{"compound": "VCr2S6", "space_group": "P-31m, No. 162", "method": "r2SCAN+SOC", "remark": "another spin order may be lower", "total magnetic moment [μB/formula unit]": 5.18}
{"compound": "BaMn4InO7", "space_group": "F-43m, No. 216", "method": "DFT (PBEsol)", "remark": "another spin order may be lower", "total magnetic moment [μB/formula unit]": 17.00}
{"compound": "NaBiO3", "space_group": "R3c, No. 161", "method": "DFT (r2SCAN)", "total magnetic moment [μB/formula unit]": 0.00}
{"compound": "ZnSb2", "space_group": "Pna2_1, No. 33", "method": "r2SCAN+rVV10", "total magnetic moment [μB/formula unit]": 0.00}
{"compound": "HfZr3Tl2C2", "space_group": "P3m1, No. 156", "method": "DFT (r2SCAN)", "total magnetic moment [μB/formula unit]": 0.00}
{"compound": "EuBr2", "space_group": "P-3m1, No. 164", "method": "r2SCAN+rVV10", "total magnetic moment [μB/formula unit]": 7.00}
{"compound": "Fe2Ir5Ni2", "space_group": "C2/m, No. 12", "method": "OFR2", "remark": "not the ground state", "total magnetic moment [μB/formula unit]": 6.90}
{"compound": "HfCoH6", "space_group": "F-43m, No. 216", "method": "DFT (r2SCAN)", "total magnetic moment [μB/formula unit]": 0.00}
{"compound": "Hf2MoCr3", "space_group": "R-3m, No. 166", "method": "DFT (r2SCAN)", "total magnetic moment [μB/formula unit]": 0.00}
{"compound": "Pa3PuO8", "space_group": "Pm-3m, No. 221", "method": "DFT (r2SCAN)", "total magnetic moment [μB/formula unit]": 7.00}
{"compound": "LaRh2P2", "space_group": "P4/nmm, No. 129", "method": "DFT (r2SCAN)", "total magnetic moment [μB/formula unit]": 0.00}
{"compound": "TaCo", "space_group": "Pm-3m, No. 221", "method": "DFT (r2SCAN)", "remark": "not the ground state", "total magnetic moment [μB/formula unit]": 1.83}
{"compound": "beta-MnS", "method": "DFT (r2SCAN)", "total magnetic moment [μB/formula unit]": 0.00}
{"compound": "Hf4Hg4C3", "space_group": "R-3m, No. 166", "method": "DFT (r2SCAN)", "total magnetic moment [μB/formula unit]": 0.00}
{"compound": "Y3In", "space_group": "Pm-3m, No. 221", "method": "DFT (r2SCAN)", "total magnetic moment [μB/formula unit]": 1.77}
{"compound": "Sc3NbH8", "space_group": "I4/mmm, No. 139", "method": "DFT (r2SCAN)", "total magnetic moment [μB/formula unit]": 0.00}
{"compound": "La2FeAlO6", "space_group": "P4/mmm", "method": "DFT (r2SCAN)", "remark": "another spin order may be lower", "total magnetic moment [μB/formula unit]": 5.0}
{"compound": "YFe2Ge2", "space_group": "I4/mmm, No. 139", "method": "DFT (PBEsol)", "total magnetic moment [μB/formula unit]": 0.00}
{"compound": "zinc-blende GaP", "method": "DFT (r2SCAN)", "total magnetic moment [μB/formula unit]": 0.00}
{"compound": "Bi2SeI", "space_group": "R-3m, No. 166", "method": "rev-vdW-DF2", "total magnetic moment [μB/formula unit]": 0.00}
{"compound": "LiMn3Co2O8", "space_group": "Cm, No. 8", "method": "DFT (r2SCAN)", "remark": "other calculations of this phase find no net moment", "total magnetic moment [μB/formula unit]": 10.00}
{"compound": "LiNi", "space_group": "P-6m2", "method": "DFT (r2SCAN)", "total magnetic moment [μB/formula unit]": 0.00}
{"compound": "TlInS2-II", "method": "r2SCAN+rVV10", "total magnetic moment [μB/formula unit]": 0.00}
{"compound": "cubic elpasolite Cs2KMnF6", "method": "PBE0", "total magnetic moment [μB/formula unit]": 4.0}